Simulation summary

With r²SCAN, we obtain for IrTi₃Te₆ (R3̄) (remark: metallic, and in good metals electrons carry most of the heat) a bulk over shear modulus of 1.37, a longitudinal sound speed of 3.85 km/s, a transverse sound speed of 2.34 km/s, a mean sound speed of 2.58 km/s, a Debye temperature of 265 K and a minimum lattice thermal conductivity of 0.56 W/(m K).
Calculations on NdScSi (I4/mmm) with r²SCAN yield a mean interband ε2 from 800 to 2500 nm of 18.
With r2SCAN+U, we obtain for PuGaRb₂Br₆ (P2₁/c) a volume of 37.4 Å³ per atom.
Calculations on Zn₂MnBa₂As₂O₂ (I4/mmm) (spins alternating (101) planes) with r²SCAN yield a density of states within about 0.4 eV of the Fermi level of 0.080 states/eV per atom and a largest spin moment on one atom of 4.321 μB.
Calculations on MoBC (Cmcm) with r²SCAN yield a net moment of 0.00 μB per atom.
Calculations on an Al₄Co₅Ge(100) slab (P4/mmm) (terminated by Al₄Ge over 5 Co) with r²SCAN yield a work function of 3.93 eV.
Calculations on the La₀.₅Bi₀.₅Sc₀.₅In₀.₅O₃/potassium niobate heterojunction grown on PbHf₀.₇₅Sn₀.₂₅O₃(001) with a dielectric-dependent hybrid + spin-orbit coupling (remark: this method failed a lab check: barrier for electrons) yield an electron barrier from the first layer into the second of -1.707 eV.
With r²SCAN, we obtain for a dilute substitutional B impurity at the Ge site (B_Ge) in CuZrGe₂ (P4/nmm) a heat of solution at saturation of 2.04 eV and a change of volume of -7.9 Å³ per solute atom.